| Compound | Symmetry | Method | Result |
|---|---|---|---|
| La6GeAs3P2 | C2/m | r2SCAN+rVV10 | N_5d(EF) of La in states/(eV·La atom) 0.28; N_4f(EF) of La in states/(eV·La atom) 0.074; N_4s(EF) of Ge in states/(eV·Ge atom) 0.002; N_4p(EF) of Ge in states/(eV·Ge atom) 2.04; N_4s(EF) of As in states/(eV·As atom) 0.003; N_4p(EF) of As in states/(eV·As atom) 0.32 |
| Y3MgPd2CuAl2 | Amm2 | r²SCAN | N_4d(EF) of Y in states/(eV·Y atom) 0.91; N_4d(EF) of Pd in states/(eV·Pd atom) 0.16; N_3d(EF) of Cu in states/(eV·Cu atom) 0.099; N_3p(EF) of Al in states/(eV·Al atom) 0.62 |
| Sc4Rh2PdAg | R-3m | r²SCAN | N_3d(EF) of Sc in states/(eV·Sc atom) 0.52; N_4d(EF) of Rh in states/(eV·Rh atom) 0.40; N_4d(EF) of Pd in states/(eV·Pd atom) 0.17; N_4d(EF) of Ag in states/(eV·Ag atom) 0.078 |
| Sc3Co2Si2 | Pbcm | r²SCAN | N_3d(EF) of Sc in states/(eV·Sc atom) 0.73; N_3d(EF) of Co in states/(eV·Co atom) 0.58; N_3p(EF) of Si in states/(eV·Si atom) 0.26 |
| Y2Au3Al6 | P-62m | r²SCAN | N_4d(EF) of Y in states/(eV·Y atom) 0.97; N_5d(EF) of Au in states/(eV·Au atom) 0.083; N_3p(EF) of Al in states/(eV·Al atom) 0.39 |
| Y4RuCd | F-43m | r²SCAN | N_4d(EF) of Y in states/(eV·Y atom) 0.98; N_4d(EF) of Ru in states/(eV·Ru atom) 0.36; N_4d(EF) of Cd in states/(eV·Cd atom) 0.013 |
| Hf4InGaC2 | P-6m2 | r²SCAN | N_5d(EF) of Hf in states/(eV·Hf atom) 0.38; N_5s(EF) of In in states/(eV·In atom) 0.028; N_5p(EF) of In in states/(eV·In atom) 0.11; N_4s(EF) of Ga in states/(eV·Ga atom) 0.024; N_4p(EF) of Ga in states/(eV·Ga atom) 0.12; N_2p(EF) of C in states/(eV·C atom) 0.032 |
| TaNb2B6 | P6/mmm | r²SCAN | N_5d(EF) of Ta in states/(eV·Ta atom) 0.59; N_4d(EF) of Nb in states/(eV·Nb atom) 0.83; N_2p(EF) of B in states/(eV·B atom) 0.13 |
| SrNi2GeAs | I4mm | r²SCAN | N_4d(EF) of Sr in states/(eV·Sr atom) 0.43; N_3d(EF) of Ni in states/(eV·Ni atom) 0.79; N_4s(EF) of Ge in states/(eV·Ge atom) 0.043; N_4p(EF) of Ge in states/(eV·Ge atom) 0.41; N_4s(EF) of As in states/(eV·As atom) 0.039; N_4p(EF) of As in states/(eV·As atom) 0.43 |
| Y2AuC | P63/mmc | r²SCAN | N_4d(EF) of Y in states/(eV·Y atom) 0.91; N_5d(EF) of Au in states/(eV·Au atom) 0.045; N_2p(EF) of C in states/(eV·C atom) 0.16 |
| L10 NiPt | P4/mmm | r²SCAN | N_3d(EF) of Ni in states/(eV·Ni atom) 1.29; N_5d(EF) of Pt in states/(eV·Pt atom) 0.51 |
| HfV2Se6 | C2/m | r2SCAN+rVV10 | N_5d(EF) of Hf in states/(eV·Hf atom) 0.10; N_3d(EF) of V in states/(eV·V atom) 0.67; N_4p(EF) of Se in states/(eV·Se atom) 0.16 |
| BaCuMg2Se4 | Cmcm | r²SCAN | N_5d(EF) of Ba in states/(eV·Ba atom) 0.12; N_3d(EF) of Cu in states/(eV·Cu atom) 0.95; N_4p(EF) of Se in states/(eV·Se atom) 0.70 |
| Sr6Ag3N | P21/c | r²SCAN | N_4d(EF) of Sr in states/(eV·Sr atom) 0.48; N_4d(EF) of Ag in states/(eV·Ag atom) 0.014; N_2p(EF) of N in states/(eV·N atom) 0.15 |
| YNb2Ga4 | I4/mmm | r²SCAN | N_4d(EF) of Y in states/(eV·Y atom) 0.41; N_4d(EF) of Nb in states/(eV·Nb atom) 0.79; N_4s(EF) of Ga in states/(eV·Ga atom) 0.012; N_4p(EF) of Ga in states/(eV·Ga atom) 0.12 |
| Pd5TeSe12 | C2/m | r2SCAN+rVV10 | N_4d(EF) of Pd in states/(eV·Pd atom) 0.15; N_5s(EF) of Te in states/(eV·Te atom) 0.026; N_5p(EF) of Te in states/(eV·Te atom) 0.046; N_4p(EF) of Se in states/(eV·Se atom) 0.16 |
| Ba2AgZn3Al4 | P-4m2 | r²SCAN | N_5d(EF) of Ba in states/(eV·Ba atom) 0.73; N_4d(EF) of Ag in states/(eV·Ag atom) 0.075; N_3d(EF) of Zn in states/(eV·Zn atom) 0.013; N_3p(EF) of Al in states/(eV·Al atom) 0.60 |
| La2Ir4SnAs3 | P-4m2 | r²SCAN | N_5d(EF) of La in states/(eV·La atom) 0.69; N_4f(EF) of La in states/(eV·La atom) 0.12; N_5d(EF) of Ir in states/(eV·Ir atom) 0.50; N_5s(EF) of Sn in states/(eV·Sn atom) 0.10; N_5p(EF) of Sn in states/(eV·Sn atom) 0.37; N_4s(EF) of As in states/(eV·As atom) 0.053 |
| PdPt15Zn4 | P4/mmm | r²SCAN | N_4d(EF) of Pd in states/(eV·Pd atom) 0.62; N_5d(EF) of Pt in states/(eV·Pt atom) 0.85; N_3d(EF) of Zn in states/(eV·Zn atom) 0.014 |
| Na3Mn2InSe6 | C2/m | r²SCAN | N_3d(EF) of Mn in states/(eV·Mn atom) 0.55; N_5s(EF) of In in states/(eV·In atom) 0.004; N_5p(EF) of In in states/(eV·In atom) 0.052; N_4p(EF) of Se in states/(eV·Se atom) 0.55 |
| BiPdIn2S6 | P21/m | r2SCAN+rVV10 | N_6s(EF) of Bi in states/(eV·Bi atom) 0.00; N_6p(EF) of Bi in states/(eV·Bi atom) 0.003; N_4d(EF) of Pd in states/(eV·Pd atom) 0.29; N_5s(EF) of In in states/(eV·In atom) 0.002; N_5p(EF) of In in states/(eV·In atom) 0.004; N_3p(EF) of S in states/(eV·S atom) 0.090 |
| Ca3MgAg | P21/m | r²SCAN | N_3d(EF) of Ca in states/(eV·Ca atom) 0.65; N_4d(EF) of Ag in states/(eV·Ag atom) 0.022 |
| MgIn4Bi | Cmcm | r²SCAN | N_5s(EF) of In in states/(eV·In atom) 0.11; N_5p(EF) of In in states/(eV·In atom) 0.43; N_6s(EF) of Bi in states/(eV·Bi atom) 0.047; N_6p(EF) of Bi in states/(eV·Bi atom) 0.42 |
| Sm2NiGa9Ge2 | P4/nmm | r²SCAN | N_5d(EF) of Sm in states/(eV·Sm atom) 0.32; N_3d(EF) of Ni in states/(eV·Ni atom) 0.27; N_4s(EF) of Ga in states/(eV·Ga atom) 0.032; N_4p(EF) of Ga in states/(eV·Ga atom) 0.17; N_4s(EF) of Ge in states/(eV·Ge atom) 0.026; N_4p(EF) of Ge in states/(eV·Ge atom) 0.12 |